First-principles data

With r²SCAN+rVV10, we obtain for Nb3Te (110) on top of polar orthorhombic ZrO2 (110) (remark: this method failed a lab check: work of separation) a work of separation W_sep of 2.54 J/m². With r2SCAN, we obtain for orthorhombic TiTa2Ir (space group Ama2) a reflectance at 450 nm of 65 %, a reflectance at 550 nm of 63 %, a reflectance at 633 nm of 64 % and a reflectance at 650 nm of 64 %.